* Au₂ZnIn₂ (Pmmn, no. 59): r²SCAN colour parameter L* 86, a* 4, CIE b* 0.00, CIE 1976 a,b chroma 4
* LiYbAs (Pnma, no. 62): r²SCAN colour parameter L* 59, a* 1, CIE b* -9, CIE 1976 a,b chroma 9
* ScPd (Pnma, no. 62): r²SCAN colour parameter L* 76, a* 2, CIE b* 13, CIE 1976 a,b chroma 13
* LiNbOsAl (F-43m, no. 216): r²SCAN colour parameter L* 75, a* -4, CIE b* 5, CIE 1976 a,b chroma 6
* BaNi2In (R-3m): r²SCAN colour parameter L* 75, a* 3, CIE b* -4, CIE 1976 a,b chroma 5
* ZrPd9Ga2 (P4/mmm): r²SCAN colour parameter L* 83, a* -3, CIE b* -1, CIE 1976 a,b chroma 3
* CaIrGa3Al (Pmma): r²SCAN colour parameter L* 79, a* 0.00, CIE b* -4, CIE 1976 a,b chroma 4
* PdAuTe₄ (P2/m, no. 10): r2SCAN+rVV10 colour parameter L* 88, a* 0.00, CIE b* 3, CIE 1976 a,b chroma 3
* MgRu₂P₂ (I4/mmm, no. 139): r²SCAN colour parameter L* 70, a* -1, CIE b* -3, CIE 1976 a,b chroma 3
* La₂Zn₂Sn (P4/mbm, no. 127): r²SCAN colour parameter L* 82, a* -1, CIE b* 6, CIE 1976 a,b chroma 7
* Sc3CuZn2 (P4/mmm): r²SCAN colour parameter L* 73, a* 1, CIE b* 2, CIE 1976 a,b chroma 2
* Zr₇Co₂Au₂ (Imm2, no. 44): r²SCAN colour parameter L* 78, a* 0.00, CIE b* 2, CIE 1976 a,b chroma 3
* ScZrAu₆ (Pmm2, no. 25): r²SCAN colour parameter L* 76, a* -2, CIE b* 11, CIE 1976 a,b chroma 11
* MgPt₆Ge (P4/mmm, no. 123): r²SCAN colour parameter L* 82, a* 0.00, CIE b* -2, CIE 1976 a,b chroma 2
* YSc₂Al₃ (P4/mmm, no. 123): r²SCAN colour parameter L* 82, a* -2, CIE b* 5, CIE 1976 a,b chroma 5
* Sc₅Pt₂ (Ibam, no. 72): r²SCAN colour parameter L* 73, a* 4, CIE b* 6, CIE 1976 a,b chroma 7
* AgAuZn3 (Cmcm): r²SCAN colour parameter L* 88, a* 0.00, CIE b* -1, CIE 1976 a,b chroma 1
* Mg₃PdZn (C2/m, no. 12): r²SCAN colour parameter L* 91, a* -2, CIE b* 3, CIE 1976 a,b chroma 4
* Y₆Cu₅Au (Cmmm, no. 65): r²SCAN colour parameter L* 68, a* 5, CIE b* 7, CIE 1976 a,b chroma 9
* LaMg₆Cu₂ (P4/mmm, no. 123): r²SCAN colour parameter L* 91, a* -1, CIE b* 1, CIE 1976 a,b chroma 2
* ScNb₅C₅ (C2/m, no. 12): r²SCAN colour parameter L* 76, a* -1, CIE b* 4, CIE 1976 a,b chroma 4
* Ag₁₂ZnAl₆ (R-3, no. 148): r²SCAN colour parameter L* 88, a* 1, CIE b* 3, CIE 1976 a,b chroma 3
* NbNiP₂ (Pnma, no. 62): r²SCAN colour parameter L* 75, a* 0.00, CIE b* 3, CIE 1976 a,b chroma 3
* Sr₃HgIn (Cmcm, no. 63): r²SCAN colour parameter L* 81, a* 5, CIE b* 4, CIE 1976 a,b chroma 6
* Hf2WZn (P4/mmm): r²SCAN colour parameter L* 72, a* 2, CIE b* 1, CIE 1976 a,b chroma 2
* Sc₃Rh₂Ga₃Ge (P-62m, no. 189): r²SCAN colour parameter L* 78, a* 0.00, CIE b* 4, CIE 1976 a,b chroma 4
* BaAgSi₂ (Cmcm, no. 63): r²SCAN colour parameter L* 70, a* 3, CIE b* -1, CIE 1976 a,b chroma 3
* PdSnTe₃ (P2₁/m, no. 11): r2SCAN+rVV10 colour parameter L* 80, a* 0.00, CIE b* 6, CIE 1976 a,b chroma 6
* Ag₃Zn₄Al₂ (C2/m, no. 12): r²SCAN colour parameter L* 91, a* -1, CIE b* 4, CIE 1976 a,b chroma 4
* YScCS (R3m, no. 160): r²SCAN colour parameter L* 66, a* -2, CIE b* 6, CIE 1976 a,b chroma 6
* Y₃SbTe₂ (P-3m1, no. 164): r2SCAN+rVV10 colour parameter L* 56, a* -5, CIE b* -7, CIE 1976 a,b chroma 8
* Sr₃In₂Al₂ (C2/m, no. 12): r²SCAN colour parameter L* 77, a* 0.00, CIE b* 3, CIE 1976 a,b chroma 3